Calculated properties

rhombohedral Hf2V3Pt intermetallic (R-3m) | r²SCAN | shear modulus: 82.5 GPa | Young's modulus: 216 GPa | Poisson ratio: 0.31 | density: 12 g/cm³ | hydrostatic bulk modulus: 187 GPa | universal anisotropy index: 0.12
rhombohedral ordered MgSe0.5S0.5 (R3m) | HSE06+D3 | calculated band gap: 3.90 eV